PBE0 run on cubic MnZrF6 [Fm-3m] finished: magnetization M = 0.62 μB per atom
PBEsol run on trigonal Mn2Ga2Si [P-3m1], spins antiparallel between neighbouring (11-20) planes finished: magnetization M = 0.00 μB per atom
optB88-vdW run on rhombohedral VFeF6 [R-3], under biaxial strain of +2% in the (0001) plane finished: magnetization M = 0.38 μB per atom
r²SCAN run on tetragonal LaCoNiAs2 [I-4m2] finished: magnetization M = 0.00 μB per atom
r²SCAN run on orthorhombic Sc6Co5Ru [Immm] finished: magnetization M = 0.00 μB per atom
r²SCAN run on orthorhombic SrCdGa4O8 [Imm2] finished: magnetization M = 0.00 μB per atom
HSE06+D3 run on zinc-blende ZnPo finished: magnetization M = 0.00 μB per atom
r2SCAN+U run on monoclinic Rb2NpCl4F2 [C2/m] finished: magnetization M = 0.33 μB per atom
HSE06 run on monoclinic Zn3Al4O9 [C2/c] finished: magnetization M = 0.00 μB per atom
HSE06 run on melilite-type Ba2MgGe2O7 finished: magnetization M = 0.00 μB per atom
r2SCAN+rVV10 run on Cs4UNp3Se8 [R-3m] finished: magnetization M = 0.94 μB per atom
r2SCAN+rVV10 run on rhombohedral KTmS2 [R-3m] (remark: 4f moments left out) finished: magnetization M = 0.00 μB per atom
r2SCAN+U run on triclinic Gd2V2O7 [P-1] finished: magnetization M = 0.82 μB per atom
r²SCAN run on Zr3TiFe2As3 [Amm2] finished: magnetization M = 0.51 μB per atom
rev-vdW-DF2 run on Ta2Te3 [C2/m] finished: magnetization M = 0.00 μB per atom
HSE06 run on tetragonal Al(OH)F2 [I4_1/amd] finished: magnetization M = 0.00 μB per atom
r2SCAN+rVV10 run on monoclinic Rb4PtC2I2 [C2/m] finished: magnetization M = 0.00 μB per atom
optB86b-vdW run on tetragonal BaNiS2 [P4/nmm] finished: magnetization M = 0.00 μB per atom
BLYP run on FeCo2Rh [I-4m2] finished: magnetization M = 1.44 μB per atom
r²SCAN run on NiPt6Ga2 [C2/m] finished: magnetization M = 0.00 μB per atom
r²SCAN run on cubic Fe3Pt [Fm-3m] finished: magnetization M = 2.35 μB per atom; vs lab value: Fe3Pt (Cu3Au (L1_2) type, ordered, Pm-3m): saturation moment per atom 2.2 μB (extrapolated to 0 K, magnetization)
r²SCAN run on tetragonal Os4ZnAl6Si [P4mm] finished: magnetization M = 0.00 μB per atom
r2SCAN+rVV10 run on CrZn3P4 [Pca21] finished: magnetization M = 0.00 μB per atom
r2SCANh run on Ca7PbNb16O32 [Cm] finished: magnetization M = 0.00 μB per atom